Computed values

Calculations on Ti3Si (space group #223) (at the lattice parameters of V3Si) with HISS yield a lowest optical phonon frequency at Γ (imaginary shown as negative) of 209.6 cm-1. Calculations on Ba2Zn3Si (space group P-6m2) with DFT (PBEsol) yield a lowest optical phonon frequency at Γ (imaginary shown as negative) of 57.80 cm-1, a ρph(300 K) in the ab plane of 33.37 micro-ohm cm, a c-axis electron-phonon resistivity at 300 K of 94.70 micro-ohm cm, a dimensionless electron–phonon coupling λel-ph of 0.464 and an electronic mean free path at T = 300 K of 5.133 nm. Calculations on Cs2CuCl (space group #63) (at the lattice parameters of Cs2AgCl) with r2SCAN meta-GGA yield a lowest optical phonon frequency at Γ (imaginary shown as negative) of 15.92 cm-1. Calculations on CsCdP (space group #194) with DFT (PBEsol) yield a lowest optical phonon frequency at Γ (imaginary shown as negative) of 41.72 cm-1.